- ZrOS(110) [P2<sub>1</sub>3]/BP(110) [F-43m] stack: r2SCAN+rVV10 work of separation 1.13 J m-2, closest atomic contact across the interface 1.96 Å, interface dipole potential step ΔV -0.48 eV
- Na<sub>4</sub>OI<sub>2</sub>(001) [I4/mmm]/Ba<sub>3</sub>P<sub>14</sub>(010) [P2<sub>1</sub>/c] stack: r2SCAN+rVV10 work of separation 0.187 J m-2, closest atomic contact across the interface 2.81 Å, interface dipole potential step ΔV -0.717 eV
- ZrTe<sub>2</sub>(0001) [P-3m1]/CaF<sub>2</sub>(111) [Fm-3m] stack, fit 2: r2SCAN+rVV10 (remark: this method failed a lab check: work of separation) work of separation 0.231 J m-2
- ZnAl<sub>2</sub>Te<sub>4</sub>(100) [I-4]/GaAs(110) [F-43m] stack: r2SCAN+rVV10 work of separation 0.217 J m-2, closest atomic contact across the interface 2.57 Å, interface dipole potential step ΔV 0.0137 eV